Computed values

With HSE06, we obtain for BiIn₂Sb (P4̄m2, no. 115) an atomic volume of 36.7 Å³/atom.
Calculations on AuInNi (Imma, no. 74) (+1% uniaxial strain along [010]) with MACE-MPA-0 (machine-learned potential) yield an atomic volume of 19.0 Å³/atom.